1. Hf7TaNi4 (Imma): r2SCAN cell volume (Z = 4) 850.1 Å³, volume per atom 17.71 Å³
2. ordered Ba$_{0.5}$Sr$_{0.5}$LaAu$_4$ (Immm): r2SCAN unit cell volume (24 atoms) 619.3 Å³, volume per atom 25.81 Å³
3. BeZn3Hg2S5Se (Cm): PBEsol volume of the unit cell (Z = 2) 494.8 Å³, volume per atom 20.62 Å³
4. TlF-I (P4/nmm): optB86b-vdW volume of the conventional unit cell (Z = 2) 89.40 Å³
5. MgMn$_3$SeTe$_3$ (C2): HISS unit cell volume (Z = 2) 497.2 Å³
6. Ta$_2$V$_3$C$_5$ (tantalum vanadium carbide) (P$\bar{6}$m2): SevenNet-l3i5 (machine-learned potential) unit-cell volume 101.2 Å³, number of atoms in the cell 10
7. SnGeSe$_3$ (P2$_1$/c): rev-vdW-DF2 volume of the unit cell (Z = 4) 548.7 Å³
8. Zr3Te2Se (Cmcm): BEEF-vdW cell volume V (Z = 4) 552.5 Å³
9. TaReS4 (P-6m2): rev-vdW-DF2 volume of the unit cell 110.9 Å³, number of formula units Z 1, volume per atom 18.48 Å³
10. GeSiO$_3$ (Amm2): SevenNet-0 (machine-learned potential) unit cell volume (10 atoms) 124.0 Å³
11. BaMg$_2$AsSb (P3m1): vdW-DF volume of the conventional unit cell (Z = 1) 157.1 Å³, volume per atom 31.41 Å³
12. RbCuGaN$_2$ (rubidium copper gallium nitride) (P$\bar{4}$m2): LDA conventional cell volume (Z = 1) 83.66 Å³
13. RbCuPtCl$_6$ (rubidium copper platinum chloride) (P312): r²SCAN+rVV10 volume of the unit cell 249.1 Å³, number of atoms in the cell 9
14. ScHfCoRu intermetallic (P4mm): r2SCAN unit cell volume 64.76 Å³, number of formula units Z 1
15. B3 AlP: PBE+D4 cell volume 162.2 Å³, number of atoms in the cell 8
16. Ir3CuAl4 (Pmmm): PET-OMat-S (machine-learned potential) unit cell volume 109.2 Å³, number of atoms in the cell 8